Computed values

Within r²SCAN, the (110) surface of chalcopyrite ZnSnAs2 [I-42d] is found to have a surface ionization energy of 5.1 eV.

CdGePSb [P1] (P1 order with 58% unlike pairs) was studied in r²SCAN, where its energy relative to the I212121 order equals -7.991 meV/atom.

Within r²SCAN, CHf₃NSn [P3̄m1, #164] is found to have a plasma frequency of 3.61 eV, a rms Fermi velocity of 6.31 ×10⁵ m/s, a resistivity times mean free path of 25.1 ×10⁻¹⁶ Ω m², a lowest plasma frequency of 2.10 eV, a highest plasma frequency of 4.16 eV and a resistivity times mean free path along best axis of 19.1 ×10⁻¹⁶ Ω m².

Within LDA, Al₂Mg₂S₃Te₂ [P3̄m1, #164] (remark: without LO-TO splitting) is found to have a highest zone-center phonon frequency of 563 cm-1.